formula	symmetry	functional	result
Ta2NbW3Mo6	Immm	r2SCAN	ΔE_hull 3 meV per atom; cohesive energy 6.80 eV atom⁻¹; DOS(EF) 0.47 per eV per atom; band-structure Sommerfeld coefficient γ_band 13.3 mJ/(mol K²); calculated density 13.53 g/cm3; energy of formation including the spin-orbit interaction -0.127 eV atom⁻¹
Au1 C2 Sc4 Sn1	P6̄m2, #187	r2SCAN	ΔE_hull 58 meV per atom; cohesive energy 5.50 eV atom⁻¹; DOS(EF) 0.33 per eV per atom; band-structure Sommerfeld coefficient γ_band 6.16 mJ/(mol K²); calculated density 6.16 g/cm3; energy of formation including the spin-orbit interaction -0.749 eV atom⁻¹
Cd1 Cu2 S3 Se1 Sn1	Cm, #8	r2SCAN	lattice vibrational entropy at 50 K 42.4 J/(mol K); lattice vibrational entropy at 100 K 108.8 J/(mol K); lattice vibrational entropy at 200 K 212.0 J/(mol K); lattice vibrational entropy at 298 K 284.0 J/(mol K); lattice vibrational entropy at 600 K 418.4 J/(mol K); lattice vibrational entropy at 1000 K 519.2 J/(mol K)
Mo1 Ni4 V1	C2/m, #12	r2SCAN	ΔE_hull 21 meV per atom; cohesive energy 4.96 eV atom⁻¹; DOS(EF) 0.70 per eV per atom; band-structure Sommerfeld coefficient γ_band 9.84 mJ/(mol K²); calculated density 9.14 g/cm3